{"compound": "tetragonal Y6Ga2CN", "space_group": "P4/mmm, #123", "method": "LDA", "unit cell volume (10 atoms) [Å³]": 209.7}
{"compound": "tetragonal CoNiCu", "space_group": "P4/nmm, #129", "method": "r²SCAN", "unit cell volume (Z = 2) [Å³]": 65.22, "volume per atom [Å³]": 10.87}
{"compound": "GaAlP2", "space_group": "P-4m2", "method": "r²SCAN", "conventional cell volume [Å³]": 81.68, "number of atoms in the cell": 4}
{"compound": "NaCl-type ScP", "method": "r²SCAN", "volume of the unit cell (Z = 4) [Å³]": 150.5}
{"compound": "NiC6N2H4Br2", "space_group": "Pmc21", "method": "r2SCAN+rVV10", "unit-cell volume (Z = 2) [Å³]": 415.8, "volume per atom [Å³]": 13.86}
{"compound": "tetragonal Sr2HfTiO6", "space_group": "P4/mmm, #123", "method": "PBEsol", "volume of the conventional unit cell (10 atoms) [Å³]": 127.8}
{"compound": "orthorhombic ZrNbN2", "space_group": "Amm2, #38", "method": "r²SCAN", "conventional cell volume [Å³]": 90.40, "number of formula units Z": 2}
{"compound": "rock-salt ScSe", "space_group": "Fm-3m, #225", "method": "r2SCAN+rVV10", "unit-cell volume [Å³]": 161.0, "number of atoms in the cell": 8}
{"compound": "tetragonal YNbO4", "space_group": "I-4m2, #119", "method": "MACE-MPA-0 (machine-learned potential)", "unit cell volume [Å³]": 184.2, "number of atoms in the cell": 12}
{"compound": "orthorhombic ZrTi7C2N2", "space_group": "Imm2, #44", "method": "r²SCAN", "volume of the unit cell [Å³]": 316.4, "number of formula units Z": 2}
{"compound": "rhombohedral GaP3", "space_group": "R-3m, #166", "method": "optPBE-vdW", "cell volume (hexagonal axes) [Å³]": 447.7, "number of formula units Z": 6}
{"compound": "tetragonal FeIr3", "space_group": "I4/mmm, #139", "method": "PBEsol", "unit cell volume (Z = 2) [Å³]": 107.1, "volume per atom [Å³]": 13.39}